crystal; space group; experimental value; functional; refractive index; birefringence
O5 Y2 Zr1; P21/c; -; r2SCAN, of the electrons alone, at long wavelengths; 2.052; 0.085
Ni2 P3 S1; P-1; -; r2SCAN, of the electrons alone; 4.257; 0.481
epsilon-MoO3; -; MoO3 (Pnma): refractive index 2.3; r2SCAN, of the electrons alone, at long wavelengths; 2.191; 0.394
BaTeO3; R3m; -; r2SCAN, of the electrons alone, at long wavelengths; 2.113; 0.115
Ga2 S3; Imm2; Ga2 S3 (β, monoclinic, Cc): size of the birefringence 0.0239 (single crystal); PBEsol, of the electrons alone; 2.509; 0.046
C1 K2 N2; C2/m; -; r2SCAN, of the electrons alone, at long wavelengths; 1.619; 0.264
O7 P2 Si1; P21/c; -; r2SCAN, of the electrons alone, at long wavelengths; 1.705; 0.018
K1 S8 Sb5; Pc; -; r2SCAN, of the electrons alone, at long wavelengths; 2.910; 0.533